DFT results

Formula, Space group, System, Theory, Remark, Result
Ca8PtN4, F-43m, -, r2SCAN, -, "maximum thickness-shear electromechanical coupling coefficient k² 3.7 %; maximum clamped-film piezoelectric constant e31,f 0.41 C/m2; max. energy harvesting FoM 0.96 GPa"
IrBiSb, P21/c, -, r2SCAN, -, formation energy from the elements -0.26 eV per atom
SrPd2Sb2, P4/nmm, -, r2SCAN, -, hyperbolic bandwidth 0.00 eV; chroma √(a*² + b*²) 36; CIELAB L* 76; colour coordinate a* 3; color coordinate b* 36; lowest plasma energy ħω_p over all polarisations 2.57 eV
SrZn(001) surface, Pnma, slab thickness = 15.5 Å, PBEsol, -, E_vac − EF 2.78 eV
Cu2AuGaTe4, I-42m, -, r2SCAN+rVV10, -, B0 62 GPa
NaBeAs, P-6m2, -, SCAN, -, formation energy from the elements -0.50 eV per atom
Ba4AuIn2, I4/mmm, -, r2SCAN, -, indium 5p occupation number per atom 2.8; occupied In 5p band center relative to the Fermi level -0.93 eV
CaPdTeO6(0001) surface, P-31c, "terminated by a half layer of Ca, with 3 O beneath", r2SCAN, -, theoretical energy gap at the surface 2.07 eV
CsSbF4, Pbam, "O_F center, site multiplicity 4, Wyckoff letter h, frac. coords 0.16 0.1 0.5", r2SCAN with HSE06 band edges, -, "no-phonon line energy for electron trapping by the defect in charge state 0 3.17 eV; lattice relaxation energy for electron capture by the 0 charge state 1.55 eV; ⟨ħω⟩ (e⁻ capture, initial q = 0) 40 meV; lower bound on the Huang–Rhys factor S for electron capture in charge state 0 38.7; classical electron capture barrier for charge state 0 0.43 eV; emission peak energy for radiative electron capture in charge state 0 1.62 eV"
GeO2, P42/mnm, "W migration by the vacancy mechanism, rutile, on Ge's site, paired with a vacancy of Ge, charge -2", HSE06, -, ΔEm ([0 0 1] direction) 4.52 eV; highest saddle-point energy for solute jumps 4.08 eV
NaSrTiF6, P212121, -, r2SCAN+U, -, energy above the convex hull 14 meV per atom; density ρ 3.41 g/cm³
hexagonal WN(0001)/trigonal Tm2O2S(0001), -, -, r2SCAN+rVV10, this method failed a lab check: work of separation, work of interfacial separation 1.84 J/m^2